Simulation summary

crystal & symmetry & system & method & remark & result & measured \\
\hline
orthorhombic AgMgSe4Sn & Imma & - & r2SCAN+rVV10 & - & colour CIELAB (L*) 50; colour CIELAB (a*) 2; colour CIELAB (b*) -9; colour CIELAB (C*) 9 & - \\
monoclinic Al2Cu2SSe3 & C2 & V_Se, site 2a at 0 0.73 0 & r2SCAN with HSE06 band edges & - & zero phonon line (hole capture at charge -1) 1.71 eV; relaxation energy (hole capture at charge -1) 0.21 eV; mean phonon energy (hole capture at charge -1) 28 meV; lower bound on the Huang Rhys factor (hole capture at charge -1) 7.5; classical barrier to nonradiative capture (hole capture at charge -1) 2.71 eV; emission peak if radiative (hole capture at charge -1) 1.50 eV & - \\
monoclinic CrSc2Te6Tl3 & C2/m & - & r2SCAN+rVV10 & - & states at Fermi level with spin-orbit coupling 0.13 per eV per atom & - \\
YbFe2Ge2 & I4/mmm & - & DFT-r2SCAN & - & states at Fermi level with spin-orbit coupling 1.44 per eV per atom & - \\
Cs2CdNp2Se6 & C2/m & - & r2SCAN+rVV10 & - & energy above hull 61 meV/atom; cohesive energy 4.05 eV/atom; density 5.83 g/cm³; formation energy with spin-orbit coupling -1.418 eV/atom & - \\
Mn3TiSe6 & R3 & - & DFT-r2SCAN & - & rms displacement along one axis at 0 K (Mn) 0.048 Å; rms displacement along one axis at 0 K (Ti) 0.052 Å; rms displacement along one axis at 0 K (Se) 0.045 Å & - \\
monoclinic GePt8Zn2 & C2/m & - & DFT-r2SCAN & - & resistivity times mean free path along worst axis 18.4 ×10⁻¹⁶ Ω m² & - \\
monoclinic O12SnV4 & C2 & at 300 K & DFT-r2SCAN & - & median speed (heat carriers) 2.0 km/s & - \\
monoclinic Bi4STe5 & Cm & mobile holes (h⁺) & HSE06+SOC & - & Seebeck coefficient at 300 K (doping 1e+18 per cm³) 37 μV/K; Seebeck coefficient at 300 K (doping 1e+19 per cm³) 232 μV/K; Seebeck coefficient at 300 K (doping 1e+20 per cm³) 122 μV/K; Seebeck coefficient at 300 K (doping 1e+21 per cm³) 23 μV/K & - \\
orthorhombic Cl5GdK2 & Pnma & - & r2SCAN+rVV10 & - & electrons per atom (filled shells, K 3p) 6.0; band centre from the valence band top (filled shells, K 3p) -10.94 eV; electrons per atom (filled shells, Gd 5d) 1.6; electrons per atom (filled shells, Gd 4f) 7.1; band centre from the valence band top (filled shells, Gd 4f) -3.13 eV; electrons per atom (filled shells, Cl 3p) 5.6 & - \\
triclinic BeCrF6Sn & P1 & - & DFT-HSE06 & - & calculated least direct gap 4.05 eV; calculated band gap with spin-orbit coupling 3.94 eV & - \\
CuZn2WO6 & P1 & - & DFT-r2SCAN & - & hole mass (at 23° from the normal to the ac plane) 3.3 m_e; hole mass (at 20° from [101]) 4.4 m_e; hole mass (at 17° from the normal to the ab plane) 12 m_e & - \\
SrTiO3 glass & - & W_Ti & DFT-HSE06 & this method missed its lab check; a learned potential made the glass & standard deviation over sites of the vertical level above valence band (charge +2 to +1) 0.17 eV; standard deviation over sites of the vertical level above valence band (charge +1 to +2) 0.17 eV; standard deviation over sites of the vertical level above valence band (charge 0 to +1) 0.23 eV; standard deviation over sites of the vertical level above valence band (charge -1 to 0) 0.32 eV & - \\
triclinic C14H13BrN2O2S & P-1 & - & r2SCAN+rVV10 & - & field gradient Vzz (S) 4.52 ×10²¹ V/m²; field gradient's asymmetry (S) 0.36; quadrupole coupling size (S) 7.58 MHz; highest NQR line (S) 3.87 MHz; field gradient Vzz (Br) 73.1 ×10²¹ V/m²; field gradient's asymmetry (Br) 0.11 & - \\
GeSi8C & R3m & +1.5% biaxial strain in the (10-10) plane & AM05 & - & density of states within about 0.2 eV of the Fermi level 0.074 states/eV per atom & - \\
hexagonal Cl3NdO12 & P63/m & (10-10) surface, terminated by half a layer of O over half a layer of O and Cl & DFT-r2SCAN & - & outer atoms move out from slab middle (O) 0.00 Å & - \\
monoclinic Ag2Ga2S3Se & C2 & - & r2SCAN+rVV10 & - & density 5.01 g/cm³; energy above competing phases 3 meV/atom; cohesive energy 3.63 eV/atom & - \\
orthorhombic AgCaSb & Pnma & Li_Ca & DFT-HSE06 & - & transition level above valence band (0/-1) 0.00 eV; transition level below conduction band (0/-1) 0.42 eV & - \\
orthorhombic Bi4SbSc5 & Immm & neutral Cu_i, 30-atom cell & r2SCAN+SOC & - & density of states within about 0.4 eV of the Fermi level 0.244 states/eV per atom & - \\
monoclinic O5SrTiV & C2/c & - & DFT-r2SCAN & - & magnetisation 0.11 T; spin polarisation at Fermi level 100 % & - \\
tetragonal Co3Pt & I4/mmm & - & DFT-r2SCAN & - & permittivity at 633 nm (ε1) -9.6; permittivity at 633 nm (ε2) 25 & - \\
orthorhombic CuY2 & Pnma & - & DFT-r2SCAN & - & width of hyperbolic range 0.00 eV; mean interband ε2 from 800 to 2500 nm 30 & - \\
monoclinic C10H12Ag2N2O6S8 & P21/c & - & DFT-HSE06 & - & calculated least direct gap 2.50 eV; calculated band gap with spin-orbit coupling 2.50 eV & - \\
monoclinic Hf3O8Sn & P2 & Pm_Hf, site 1c at 0.5 0.5 0 & r2SCAN with HSE06 band edges & - & emission width at 300 K (electron capture at charge 0) 0.66 eV & - \\
orthorhombic AlP3Si & Pnma & - & HSE06+SOC & - & undoped carriers of each sign (600 K) 9.7e+15 per cm³; undoped carriers of each sign (900 K) 3e+17 per cm³ & - \\
Ni4Al3Si & R3 & - & DFT-r2SCAN & - & volume 12 Å³/atom & - \\
monoclinic AgAu2ISe3Te & Cm & +3% uniaxial strain along [001] & DFT-r2SCAN & - & lattice constant a 9.856 Å; lattice constant b 8.372 Å; lattice constant c 5.800 Å; density 6.984 g/cm³; mean distance to the nearest neighbour 2.554 Å; shortest distance from Au to its first shell of neighbours 2.461 Å & - \\
monoclinic Ca2PtRhSi2 & P21/m & -0.75% biaxial strain in the (001) plane & PET-OMat-S (machine-learned potential) & - & volume 20 Å³/atom & - \\
BaSO4 & Pnma & - & DFT-r2SCAN & - & formation energy -2.5 eV/atom & formation enthalpy = -1465 kJ/mol (298.15 K) \\
Rb2SbBr5 & I4mm & - & r2SCAN+rVV10 shifted to the HSE06 gap & - & refractive index at long wavelengths 1.94; electronic permittivity 3.75; refractive index at 589 nm 2.02; birefringence at long wavelengths 0.180; birefringence at 589 nm 0.228; Abbe number 14 & - \\
monoclinic O5SZn2 & C2/m & - & DFT-r2SCAN & - & energy above hull 14 meV/atom; cohesive energy 4.08 eV/atom; density 4.06 g/cm³ & - \\
monoclinic Na3Se4Si & P21/c & N_Se, site 4e at 0.48 0.15 0.22 & r2SCAN+rVV10 with HSE06 band edges & - & emission width at 300 K (electron capture at charge 0) 0.53 eV & - \\